Computed values

| Crystal | Space group | Case | Method | E_surf [J m⁻²] |
|---|---|---|---|---|
| CoFeSi2 | P2_1, monoclinic | (102) surface plane | r²SCAN | 2.19 |
| CdGeO3 perovskite | Pnma | (120) surface | r²SCAN | 0.91 |
| PbW2Re2O12 | Fmmm | (100) surface, another cut | r²SCAN | 1.77 |
| ScTi9N9 | P-1 | (-121) surface | r²SCAN | 1.56 |
| Li7Ag5Sc4Sn4O20 | C2/m | (010) surface | r2SCAN+rVV10 | 1.40 |
| Be2Hf | P6/mmm, hexagonal | (10-12) surface plane | GGA-PBEsol | 2.50 |
| Ba2AuP | R3m | (11-20) surface, 6.8 Å film | HSE | 0.55 |
| ScAs | P63/mmc | (10-10) surface | r²SCAN | 1.12 |
| Hf2Hg | I4/mmm, tetragonal | (101) surface plane, top layer Hf, then Hg | r²SCAN | 1.86 |
| AlO6Sc3 | R-3, rhombohedral | (21-34) surface plane | GGA-PBEsol | 1.41 |
| copper(I) iodide | P-3m1, trigonal | (0001) surface plane, top layer I, then Cu | r2SCAN+rVV10 | 0.14 |
| BaO3Zn2 | Immm, orthorhombic | (011) surface plane, top layer half a layer of Ba, then O | r²SCAN | 0.81 |